Computed values

| crystal | space group | theory | remark | result |
|---|---|---|---|---|
| KFeHf2O6 | Amm2 | DFT-PBEsol | not the ground state | magnetic moment 5.0 μB per formula unit |
| Ta4CoSi | Cmme | DFT-r2SCAN | - | net moment per formula unit 0.00 μB |
| InVO3 | Pnma | r²SCAN+U | the magnetic order is undecided | magnetic moment per formula unit 0.00 μB |
| Co24TaSe50 | P-3m1 | r²SCAN+rVV10 | - | net magnetic moment per f.u. 0.00 Bohr magnetons |
| Pt8Cu | I4/mmm | DFT-r2SCAN | - | magnetic moment 0.00 μB/formula unit |
| Co11Pb5 | Pm-3m | DFT-HSE06 | another spin order may be lower | magnetic moment 18.56 μB/formula unit |
| antiperovskite La3AlN | Pm-3m | DFT-r2SCAN | - | net magnetisation 0.00 μB per formula unit |
| MoReS2Se2 | P-6m2 | DFT (LDA) | - | total spin moment 0.00 μB/formula unit |
| Ca2LaSi4 | Immm | DFT-r2SCAN | - | net magnetisation 0.00 μB per formula unit |
| Sb2SeS2 | R-3m | r²SCAN+rVV10 | - | total magnetic moment 0.00 μB per formula unit |
| RbGd3O4F2 | P21/m | DFT-HSE06 | - | net magnetic moment 0.00 μB/formula unit |
| CsFe2GeI8 | P1 | r²SCAN+U+rVV10 | - | magnetic moment 0.00 μB per formula unit |
| WVS2Te2 | P-6m2 | DFT-r2SCAN | another spin order may be lower | magnetic moment per formula unit 1.01 μB |
| LiMn2Se2S | Cmc2_1 | DFT-r2SCAN | - | net magnetic moment 9.0 μB per formula unit |
| Mg3Zr | Pm-3m | DFT-r2SCAN | - | total magnetic moment per formula unit 0.00 μB |
| BaPd3Hf4O12 | Im-3 | r²SCAN+rVV10 | - | total spin moment 0.00 μB per formula unit |
| MgFe2Pd9 | P4/mmm | DFT-r2SCAN | - | net magnetic moment 9.14 μB/formula unit |
| Si6B7P7H36 | P2 | DFT-r2SCAN | - | net moment per formula unit 0.00 μB |
| Na2Mg7 | P-3m1 | r²SCAN+rVV10 | - | magnetic moment 0.00 μB per formula unit |
| KNi34Zn23GaGe5 | Cmmm | DFT-r2SCAN | - | total magnetic moment 0.00 μB per formula unit |
| Na4Au3 | I-43d | r²SCAN+rVV10 | - | net magnetic moment 0.00 μB/formula unit |
| TlScSe2 | R-3m | r²SCAN+rVV10 | - | magnetic moment per formula unit 0.00 μB |
| MnPd5P | P4/mmm | WC | - | net magnetisation 4.39 μB per formula unit |
| Sr2AgSi | R3m | r²SCAN+rVV10 | - | magnetic moment 0.70 μB per formula unit |
| groutite (HMnO2) | - | DFT-PBE | - | net magnetic moment 0.00 μB/formula unit |
| Ti2MnPt | P4/mmm | DFT-r2SCAN | - | magnetic moment 0.87 μB/formula unit |
| m = 7 monophosphate tungsten bronze W7O17(PO4)2 | - | r²SCAN+U | - | net magnetic moment 1.93 μB/formula unit |
| Ni2MnO4 | Cmmm | r²SCAN+U | - | total magnetic moment 3.00 μB/formula unit |
| Ir6ZnAl5 | P-3m1 | DFT-r2SCAN | - | magnetic moment 0.00 μB per formula unit |
| Sr2Sb | I4/mmm | r²SCAN+rVV10 | - | magnetic moment 0.00 μB per formula unit |
| Lu2O2S | P-3m1 | DFT-HSE06 | - | net moment per formula unit 0.00 μB |
| Ba3YN3 | P-3 | DFT-r2SCAN | the magnetic order is undecided | total spin moment per formula unit 0.11 μB |